r²SCAN+rVV10 gives the 189Os Mössbauer effect in OsNF3 (Cmcm, #63) an isomer shift δ at the Os site referred to the iridium-189 source of -0.84 mm/s. r²SCAN+rVV10 predicts that the 189Os Mössbauer effect in OsBrCl4 (P-1, #2) has an isomer shift δ at the Os site referred to the iridium-189 source of 0.28 mm/s. r2SCAN meta-GGA predicts that the 189Os Mössbauer spectrum of HfOsAs (P-62m) has an isomer shift δ at the Os site referred to the iridium-189 source of 0.73 mm/s. r2SCAN meta-GGA predicts that the 189Os Mössbauer spectrum of SrCoOsO6 (P312) has an isomer shift δ at the Os site referred to the iridium-189 source of -1.68 mm/s. r2SCAN meta-GGA predicts that the 189Os Mössbauer spectrum of Ti2ReOs (Fm-3m) has an isomer shift δ at the Os site referred to the iridium-189 source of -1.20 mm/s and an electric quadrupole interaction parameter eQV_zz for osmium of 0.00 mm/s. r2SCAN meta-GGA gives the 189Os Mössbauer effect in Gd3Os4Ge13 (Pm-3n, #223) an isomer shift δ at the Os site referred to the iridium-189 source of 0.34 mm/s.